Computed values

crystal & symmetry & system & method & remark & formation energy (E$_{F}$ = E$_{g}$/2) [eV] \\
\hline
cooperite (PtS) & - & Se substituting for S, at the chemical potential limit most favorable to the defect & r²SCAN with HSE06 band edges & - & 0.21 \\
monoclinic SrCa$_{5}$O$_{6}$ & C2/m & O monovacancy, Wyckoff site 8j, x = 0.24, y = 0.33, z = 0.75, optimal growth conditions for forming the defect & r²SCAN with HSE06 band edges & further charges may be stable & -0.12 \\